First-principles data

[DFT-r2SCAN] half-Heusler ZrPtSn: theoretical density = 10.37 g/cc, formation energy ΔE_cp relative to the most competing phases = -266 meV per atom, atomisation energy per atom = 6.00 eV atom⁻¹
[DFT-r2SCAN] TcMn2 (#63): largest atom-resolved magnetic moment = 3.58 Bohr magnetons, magnetization = 0.85 T, magnitude of the spin polarisation of the Fermi-level density of states = 55 %, energy of the lowest non-ferromagnetic order relative to the ferromagnetic state = -112.5 meV per magnetic atom
[DFT-r2SCAN] Sc2TcPt (#123) (remark: the magnetic order is undecided): total magnetic moment per atom = 0.08 μB/atom
[PET-OMAD-S (machine-learned potential)] GaAlN2 (#156): Tr(κ_L)/3 at 300 K = 166.4 W m⁻¹ K⁻¹, lattice thermal conductivity perpendicular to the c axis at 300 K = 190.5 W m⁻¹ K⁻¹, lattice contribution to the c-axis thermal conductivity at 300 K = 118.1 W m⁻¹ K⁻¹, mean κ_lat of the monoisotopic crystal at T = 300 K = 179.6 W m⁻¹ K⁻¹
[VASP (PBEsol with hybrid band edges)] crystal of SnSe grown at anion share 1 and a temperature of 450 °C, with sodium doping of 10^19 per cm³: log₁₀ of the valence-band hole concentration in cm⁻³ = 19.09, log₁₀ of the concentration of compensating charges in cm⁻³ = 13.6, log10 concentration at the solubility limit (at./cm³) = 19.93, supersaturation (μ − μ_sat) = -0.275 eV
[optB86b-vdW] α-B, -2% (0001) biaxial strain: m_h* (harmonic average over directions) = 0.267 m0, elastic strain energy = 10.85 meV per atom, average in-plane stress (tensile positive) = -12.32 GPa; vs experiment: unstrained B (β-rhombohedral, R-3m): hole mass 1.8 m_e
[DFT-r2SCAN] Zr3Cd (Pm-3m): rms group velocity of electrons at the Fermi energy = 3.57 10⁵ m/s
[r²SCAN+D3(BJ)-ATM] D022 VAl3 (I4/mmm), +1.5% uniaxial strain along [110]: cell volume per atom = 14.4 Å³ per atom
[r²SCAN+rVV10] Y3TiSb5 (#193): theoretical density = 6.80 g/cc, formation energy ΔE_cp relative to the most competing phases = 89 meV per atom, atomisation energy per atom = 4.54 eV atom⁻¹, DOS(E_F) = 0.36 per eV per atom
[r²SCAN+U] Ca2NiSbO6 (#2) (remark: the magnetic order is undecided): total magnetic moment per atom = 0.10 μB/atom
[DFT-PBE] TiMoB2 (#26): total magnetic moment per atom = 0.00 μB/atom
[DFT-r2SCAN] AgReF6 (#148): formation energy from the elements = -2.08 eV atom⁻¹
[DFT-PBEsol] TiSiC2 (#160), -0.75% (0001) biaxial strain: isotropic shear modulus μ (Hill approximation) = 58.33 GPa, Hill-averaged Young's modulus = 159.3 GPa, second-order elastic constant C11 = 363.8 GPa, second-order elastic constant C12 = 122.3 GPa, second-order elastic constant C13 = 104.5 GPa
[DFT-r2SCAN] Mo3Ru (Pm-3n): cell volume per atom = 15.2 Å³ per atom
[r²SCAN, of the electrons alone, at long wavelengths] Al2BP3O12 (#1): refractive index = 1.502, n_max − n_min = 0.008
[DFT-r2SCAN] δ′-Ti2N (I41/amd): total magnetic moment per atom = 0.00 μB/atom
[DFT-r2SCAN] ScHfFe3Ga (#164): total magnetic moment per atom = 0.00 μB/atom
[DFT (LDA)] Ni, (111) face, 16.3 Å thick: total magnetic moment per atom = 0.62 μB/atom
[r²SCAN+U] FeF2 (#70): formation energy from the elements = -2.46 eV atom⁻¹; vs experiment: FeF2 (P42/mnm): formation enthalpy -703 kJ/mol, or -2.43 eV/atom (298 K)
[DFT-PBE] ScPtAl (#62): total magnetic moment per atom = 0.00 μB/atom
[r²SCAN+rVV10] Rb2SrMgBi2 (#26): K_0 = 22 GPa
[r²SCAN+rVV10] CaPtGe2 (#63): theoretical density = 8.12 g/cc, formation energy ΔE_cp relative to the most competing phases = -26 meV per atom, atomisation energy per atom = 4.91 eV atom⁻¹, DOS(E_F) = 0.29 per eV per atom
[PET-OMAD-S+D3(BJ) (machine-learned potential)] CaZn2As2 (#164), under 4 GPa: Tr(κ_L)/3 at 300 K = 6.849 W m⁻¹ K⁻¹, lattice thermal conductivity perpendicular to the c axis at 300 K = 7.594 W m⁻¹ K⁻¹, lattice contribution to the c-axis thermal conductivity at 300 K = 5.358 W m⁻¹ K⁻¹, mean κ_lat of the monoisotopic crystal at T = 300 K = 6.940 W m⁻¹ K⁻¹
[r²SCAN+U] CsFeCrF7 (#4) (remark: the magnetic order is undecided): largest atom-resolved magnetic moment = 4.05 Bohr magnetons, magnetization = 0.16 T, energy of the lowest non-ferromagnetic order relative to the ferromagnetic state = -11 meV per magnetic atom
[DFT-r2SCAN] YAlSeO6 (#149): formation energy from the elements = -2.35 eV atom⁻¹
[r²SCAN+rVV10] W2Te3Se (#160): energy per unit area required to peel a layer from the bulk = 21.3 meV/Å²
[r²SCAN+rVV10] Na2SnSe2S (#9): theoretical density = 3.80 g/cc, formation energy ΔE_cp relative to the most competing phases = 37 meV per atom, atomisation energy per atom = 3.30 eV atom⁻¹
[DFT-r2SCAN] SrTe2 (#140): formation energy from the elements = -1.34 eV atom⁻¹
[DFT-PBEsol] full-Heusler HfNi2Sn: K_0 = 172 GPa
[r²SCAN+rVV10] Re3SiAs6 (#139): cell volume per atom = 16.5 Å³ per atom
[DFT-PBE] alpha-Li2O, under +2.25% shear between [001] and [110]: lowest optical phonon frequency at Γ (imaginary shown as negative) = 412.9 cm⁻¹
[DFT-r2SCAN] VRh3Ge4 (#6): largest atom-resolved magnetic moment = 1.94 Bohr magnetons, magnetization = 0.00 T, magnitude of the spin polarisation of the Fermi-level density of states = 0.0 %, energy of the lowest non-ferromagnetic order relative to the ferromagnetic state = -75 meV per magnetic atom